Calculated properties

orthorhombic Ba₃SrCa₄ (Pmn2₁) | r²SCAN | Ba-5d N(EF) per eV per Ba atom: 0.43 | Sr-4d N(EF) per eV per Sr atom: 0.33 | Ca-3d N(EF) per eV per Ca atom: 0.23
tetragonal BaPt₂ZnSn (I-4m2) | r²SCAN | Ba-5d N(EF) per eV per Ba atom: 0.46 | Pt-5d N(EF) per eV per Pt atom: 0.33 | Zn-3d N(EF) per eV per Zn atom: 0.006 | Sn-5s N(EF) per eV per Sn atom: 0.067 | Sn-5p N(EF) per eV per Sn atom: 0.73
RaCo2N2 (I4/mcm) | r²SCAN | Ra-6d N(EF) per eV per Ra atom: 0.17 | Co-3d N(EF) per eV per Co atom: 0.32 | N-2p N(EF) per eV per N atom: 0.088
monoclinic La₁₂Co₅Pt (C2/m) | r2SCAN+rVV10 | La-5d N(EF) per eV per La atom: 0.96 | La-4f N(EF) per eV per La atom: 0.085 | Co-3d N(EF) per eV per Co atom: 0.26 | Pt-5d N(EF) per eV per Pt atom: 0.054
Ni2In-type YbH₂ | r²SCAN | Yb-5d N(EF) per eV per Yb atom: 0.12 | Yb-4f N(EF) per eV per Yb atom: 0.23 | H-1s N(EF) per eV per H atom: 0.013
rhombohedral LaAu₃In₇ (R-3c) | r²SCAN | La-5d N(EF) per eV per La atom: 0.43 | La-4f N(EF) per eV per La atom: 0.081 | Au-5d N(EF) per eV per Au atom: 0.048 | In-5s N(EF) per eV per In atom: 0.055 | In-5p N(EF) per eV per In atom: 0.20
AgAu6Al2 (C2/m) | r²SCAN | Ag-4d N(EF) per eV per Ag atom: 0.057 | Au-5d N(EF) per eV per Au atom: 0.074 | Al-3p N(EF) per eV per Al atom: 0.36
Tb12Re5C15 (P-62m) | r²SCAN | Tb-5d N(EF) per eV per Tb atom: 0.37 | Re-5d N(EF) per eV per Re atom: 0.32 | C-2p N(EF) per eV per C atom: 0.098
tetragonal Zn₂InGa₉ (I4₁/amd) | r²SCAN | Zn-3d N(EF) per eV per Zn atom: 0.012 | In-5s N(EF) per eV per In atom: 0.16 | In-5p N(EF) per eV per In atom: 0.26 | Ga-4s N(EF) per eV per Ga atom: 0.10 | Ga-4p N(EF) per eV per Ga atom: 0.24
Ca6Pd5In (Immm) | r²SCAN | Ca-3d N(EF) per eV per Ca atom: 0.37 | Pd-4d N(EF) per eV per Pd atom: 0.14 | In-5s N(EF) per eV per In atom: 0.024 | In-5p N(EF) per eV per In atom: 1.34
monoclinic CuFe₂O₂(PO₄)₂ (P2₁/c) | r2SCAN+U | Cu-3d N(EF) per eV per Cu atom: 0.20 | Fe-3d N(EF) per eV per Fe atom: 0.12 | P-3p N(EF) per eV per P atom: 0.003 | O-2p N(EF) per eV per O atom: 0.20
V5GeSi2 (I4/mcm) | r²SCAN | V-3d N(EF) per eV per V atom: 0.80 | Ge-4s N(EF) per eV per Ge atom: 0.004 | Ge-4p N(EF) per eV per Ge atom: 0.054 | Si-3p N(EF) per eV per Si atom: 0.059
Ca5Au2Zn (I4/mcm) | r²SCAN | Ca-3d N(EF) per eV per Ca atom: 0.57 | Au-5d N(EF) per eV per Au atom: 0.035 | Zn-3d N(EF) per eV per Zn atom: 0.005
tetragonal ZrCoCuSi₂ (I-4m2) | r²SCAN | Zr-4d N(EF) per eV per Zr atom: 0.46 | Co-3d N(EF) per eV per Co atom: 0.64 | Cu-3d N(EF) per eV per Cu atom: 0.090 | Si-3p N(EF) per eV per Si atom: 0.063
Ca5PdAg2 (Pbam) | r²SCAN | Ca-3d N(EF) per eV per Ca atom: 0.44 | Pd-4d N(EF) per eV per Pd atom: 0.049 | Ag-4d N(EF) per eV per Ag atom: 0.022
monoclinic Fe₃Co₅ (C2) | r²SCAN | Fe-3d N(EF) per eV per Fe atom: 0.37 | Co-3d N(EF) per eV per Co atom: 0.53
Ca4Ga2N (I41/amd) | r²SCAN | Ca-3d N(EF) per eV per Ca atom: 0.20 | Ga-4s N(EF) per eV per Ga atom: 0.009 | Ga-4p N(EF) per eV per Ga atom: 0.53 | N-2p N(EF) per eV per N atom: 0.024
YbCr2Al20 (Fd-3m) | r²SCAN | Yb-5d N(EF) per eV per Yb atom: 0.34 | Yb-4f N(EF) per eV per Yb atom: 0.47 | Cr-3d N(EF) per eV per Cr atom: 0.87 | Al-3p N(EF) per eV per Al atom: 0.19
tetragonal Nb₆VPd (I4/mmm) | r²SCAN | Nb-4d N(EF) per eV per Nb atom: 0.76 | V-3d N(EF) per eV per V atom: 1.19 | Pd-4d N(EF) per eV per Pd atom: 0.33
orthorhombic Ca₄AgZn₃ (Pmm2) | r²SCAN | Ca-3d N(EF) per eV per Ca atom: 0.67 | Ag-4d N(EF) per eV per Ag atom: 0.026 | Zn-3d N(EF) per eV per Zn atom: 0.005
tetragonal CaYZn₂ (P4/mmm) | r²SCAN | Ca-3d N(EF) per eV per Ca atom: 0.33 | Y-4d N(EF) per eV per Y atom: 0.76 | Zn-3d N(EF) per eV per Zn atom: 0.006
tetragonal LaYMg₂ (P4/mmm) | r²SCAN | La-5d N(EF) per eV per La atom: 1.70 | La-4f N(EF) per eV per La atom: 0.15 | Y-4d N(EF) per eV per Y atom: 1.47
orthorhombic Sr₄BiAsN (Cmcm) | r2SCAN+rVV10 | Sr-4d N(EF) per eV per Sr atom: 0.16 | Bi-6s N(EF) per eV per Bi atom: 0.004 | Bi-6p N(EF) per eV per Bi atom: 0.94 | As-4s N(EF) per eV per As atom: 0.003 | As-4p N(EF) per eV per As atom: 0.83 | N-2p N(EF) per eV per N atom: 1.12
Zr2Rh3Ge (P63/mmc) | r²SCAN | Zr-4d N(EF) per eV per Zr atom: 0.77 | Rh-4d N(EF) per eV per Rh atom: 0.40 | Ge-4s N(EF) per eV per Ge atom: 0.023 | Ge-4p N(EF) per eV per Ge atom: 0.35
hexagonal Sr₃Zn₂Ga₄ (P-6m2) | r²SCAN | Sr-4d N(EF) per eV per Sr atom: 0.60 | Zn-3d N(EF) per eV per Zn atom: 0.012 | Ga-4s N(EF) per eV per Ga atom: 0.012 | Ga-4p N(EF) per eV per Ga atom: 0.55
tetragonal Cs₃CuF₇ (P4/mbm) | r²SCAN | Cu-3d N(EF) per eV per Cu atom: 1.48 | F-2p N(EF) per eV per F atom: 0.59
orthorhombic Sr₂Cu₃Zn (Fmmm) | r²SCAN | Sr-4d N(EF) per eV per Sr atom: 0.57 | Cu-3d N(EF) per eV per Cu atom: 0.068 | Zn-3d N(EF) per eV per Zn atom: 0.006
cubic VW (Pm-3m) | r²SCAN | V-3d N(EF) per eV per V atom: 0.84 | W-5d N(EF) per eV per W atom: 0.62
WCoPt (Imm2) | r²SCAN | W-5d N(EF) per eV per W atom: 0.42 | Co-3d N(EF) per eV per Co atom: 0.73 | Pt-5d N(EF) per eV per Pt atom: 0.30
orthorhombic La₆Mg₅Sb (Cmmm) | r²SCAN | La-5d N(EF) per eV per La atom: 1.15 | La-4f N(EF) per eV per La atom: 0.099 | Sb-5s N(EF) per eV per Sb atom: 0.016 | Sb-5p N(EF) per eV per Sb atom: 0.21
orthorhombic Y₃Ga₂Al₃ (Cmcm) | r²SCAN | Y-4d N(EF) per eV per Y atom: 0.77 | Ga-4s N(EF) per eV per Ga atom: 0.024 | Ga-4p N(EF) per eV per Ga atom: 0.19 | Al-3p N(EF) per eV per Al atom: 0.23
monoclinic PtRhTe₄ (P2/m) | r2SCAN+rVV10 | Pt-5d N(EF) per eV per Pt atom: 0.089 | Rh-4d N(EF) per eV per Rh atom: 0.17 | Te-5s N(EF) per eV per Te atom: 0.009 | Te-5p N(EF) per eV per Te atom: 0.30